First-principles data

Crystal & Symmetry & Functional & Result \\
\hline
Y5HfZn6 & Immm & DFT (r2SCAN) & N_4d(EF) of Y in states/(eV·Y atom) 1.08; N_5d(EF) of Hf in states/(eV·Hf atom) 1.21; N_3d(EF) of Zn in states/(eV·Zn atom) 0.019 \\
Zr5TiIr6 & C2/m & DFT (r2SCAN) & N_4d(EF) of Zr in states/(eV·Zr atom) 0.32; N_3d(EF) of Ti in states/(eV·Ti atom) 0.34; N_5d(EF) of Ir in states/(eV·Ir atom) 0.17 \\